Crystal & Symmetry & Functional & Volume of the conventional unit cell (6 atoms) [Å³] \\
\hline
tantalum diselenide (TaSe$_{2}$) & P6$_{3}$/mmc, No. 194 & HSE06 & 157.9 \\